crystal, space group, case, theory, result
C28H34Cl4Cu2N4O2, "P1, #1", -, r²SCAN+rVV10, nearest-neighbour Cu–Cl distance 2.25 angstrom
Ca4P2O, "I4/mmm, #139", holes in the valence band, HSE06 with spin–orbit coupling, maximum PF/τ at room temperature with a Seebeck coefficient of at least 100 μV/K in magnitude 9.9 ×10¹⁰ W/(m K² s)
FePb, "P6/mmm, #191", -, PBEsol+DMFT, largest paramagnetic-state d-shell local moment at long times 1.800 Bohr magnetons; maximum equal-time d-shell moment 2.314 Bohr magnetons; quasiparticle mass renormalisation 4.651
Y2Mo4O15, P21/c, -, r2SCAN, "rms vibrational amplitude of Y in the a direction at 298 K 0.085 angstrom; RMS atomic displacement (Y, b axis, 298 K) 0.079 angstrom; rms displacement of Y along c at 298 K 0.084 angstrom; rms vibrational amplitude of Mo in the a direction at 298 K 0.091 angstrom; RMS atomic displacement (Mo, b axis, 298 K) 0.086 angstrom; rms displacement of Mo along c at 298 K 0.089 angstrom"